First-principles data

- NaSrIrH6 in P3m1: PET-MAD-S 1.6 (machine-learned potential) volume of the unit cell 102.7 Å³, number of formula units Z 1
- Sc3Tl2InTe6 in C2/m: GGA-PBEsol conventional cell volume (24 atoms) 713.6 Å³